| Formula | Symmetry | Theory | Result |
|---|---|---|---|
| WGa2B2 | Imm2, No. 44 | PBE | unit cell volume (10 atoms) 128.6 Å³ |
| Nb4SnC2As | P-6m2, No. 187 | r²SCAN | volume of the conventional unit cell (Z = 1) 121.3 Å³; volume per atom 15.16 Å³ |
| Hf2Zr2CrFeAl6 | P-3m1, No. 164 | r²SCAN | volume of the conventional unit cell (12 atoms) 205.0 Å³ |
| HfZrMo4 | F-43m, No. 216 | SG4 | volume of the conventional unit cell 425.4 Å³; number of formula units Z 4; volume per atom 17.73 Å³ |
| Mo2Rh2Pt5 | C2/m | PBEsol | unit cell volume 263.0 Å³; number of formula units Z 2 |
| Mn3Sn | P63/mmc, No. 194 | HSE06 | volume of the conventional unit cell 147.8 Å³; number of formula units Z 2 |
| clinoenstatite (magnesium metasilicate) | - | r2SCAN0 | volume of the unit cell 408.0 Å³; number of atoms in the cell 40 |
| Zn2Te3O7(TeO3) | Pnma, No. 62 | r²SCAN | cell volume V (Z = 4) 940.8 Å³ |
| ErNiIn | P-62m, No. 189 | r²SCAN | cell volume V 174.7 Å³; number of formula units Z 3; volume per atom 19.41 Å³ |
| Ti3GeO8 | C2/m, No. 12 | PET-MAD-S 1.6 (machine-learned potential) | conventional cell volume 243.2 Å³; number of atoms in the cell 24 |
| potassium tritelluride | Pnma, No. 62 | r2SCAN+rVV10 | cell volume V (20 atoms) 736.0 Å³; volume per atom 36.80 Å³ |
| CaCdHg6S8 | P-42m, No. 111 | SevenNet-0 (machine-learned potential) | cell volume (Z = 1) 440.9 Å³ |
| LiNbWO6 | R3 | r2SCAN+rVV10 | cell volume (hexagonal axes, 27 atoms) 310.5 Å³ |
| La2Au4ZnGa3 | P-4m2 | r²SCAN | cell volume V (Z = 1) 207.8 Å³ |
| InSc2N3 | P3m1, No. 156 | PBEsol | unit cell volume (Z = 1) 87.80 Å³ |
| CaAg5Ga | I-4m2 | LDA | cell volume V 249.5 Å³; number of atoms in the cell 14 |